First-principles data

Bi4Se2S (R-3m) by BEEF-vdW => volume of the unit cell (hexagonal axes) 674.8 Å³, number of formula units Z 3, volume per atom 32.13 Å³
NbSe2Br2 (#2) by r2SCAN+D4 => volume of the unit cell 265.5 Å³, number of formula units Z 2, volume per atom 26.55 Å³